{"compound": "YbNiIr", "space_group": "Imma", "method": "r2SCAN", "hull distance [meV per atom]": 0.0, "cohesive energy per atom [eV atom⁻¹]": 5.19, "total density of states (TDOS) at E_F [per eV per atom]": 1.81, "bare electronic specific heat coefficient γ [mJ/(mol K²)]": 12.81, "crystal density [g/cm3]": 14.61, "formation enthalpy with spin-orbit coupling [eV atom⁻¹]": -0.625}
{"compound": "Au3Rb2", "space_group": "Immm, No. 71", "method": "r2SCAN", "hull distance [meV per atom]": 0.0, "cohesive energy per atom [eV atom⁻¹]": 2.69, "total density of states (TDOS) at E_F [per eV per atom]": 0.19, "bare electronic specific heat coefficient γ [mJ/(mol K²)]": 2.30, "crystal density [g/cm3]": 8.68, "formation enthalpy with spin-orbit coupling [eV atom⁻¹]": -0.322}
{"compound": "AsPtSc", "space_group": "P-62m, No. 189", "method": "r2SCAN", "hull distance [meV per atom]": 89, "cohesive energy per atom [eV atom⁻¹]": 5.37, "total density of states (TDOS) at E_F [per eV per atom]": 0.10, "bare electronic specific heat coefficient γ [mJ/(mol K²)]": 0.69, "crystal density [g/cm3]": 10.11, "formation enthalpy with spin-orbit coupling [eV atom⁻¹]": -1.157}
{"compound": "Al2Au3Zn2", "space_group": "C2/m, No. 12", "method": "r2SCAN", "hull distance [meV per atom]": 34, "cohesive energy per atom [eV atom⁻¹]": 3.22, "total density of states (TDOS) at E_F [per eV per atom]": 0.29, "bare electronic specific heat coefficient γ [mJ/(mol K²)]": 4.83, "crystal density [g/cm3]": 10.87, "formation enthalpy with spin-orbit coupling [eV atom⁻¹]": -0.329}
{"compound": "Ga2RuSc5", "space_group": "Pbam, No. 55", "method": "r2SCAN", "hull distance [meV per atom]": 37, "cohesive energy per atom [eV atom⁻¹]": 4.57, "total density of states (TDOS) at E_F [per eV per atom]": 0.62, "bare electronic specific heat coefficient γ [mJ/(mol K²)]": 11.68, "crystal density [g/cm3]": 4.90}
{"compound": "NbVCu2Ge4", "space_group": "P4mm", "method": "r2SCAN", "hull distance [meV per atom]": 36, "cohesive energy per atom [eV atom⁻¹]": 4.49, "total density of states (TDOS) at E_F [per eV per atom]": 0.23, "bare electronic specific heat coefficient γ [mJ/(mol K²)]": 4.32, "crystal density [g/cm3]": 8.01}
{"compound": "Mg2RuY2", "space_group": "I4/mmm, No. 139", "method": "r2SCAN", "hull distance [meV per atom]": 0.0, "cohesive energy per atom [eV atom⁻¹]": 3.84, "total density of states (TDOS) at E_F [per eV per atom]": 0.47, "bare electronic specific heat coefficient γ [mJ/(mol K²)]": 5.60, "crystal density [g/cm3]": 4.56}
{"compound": "Nb2TeSe8", "space_group": "I422", "method": "r2SCAN+rVV10", "hull distance [meV per atom]": 3, "cohesive energy per atom [eV atom⁻¹]": 4.01, "total density of states (TDOS) at E_F [per eV per atom]": 0.11, "bare electronic specific heat coefficient γ [mJ/(mol K²)]": 2.8, "crystal density [g/cm3]": 5.43, "formation enthalpy with spin-orbit coupling [eV atom⁻¹]": -0.584}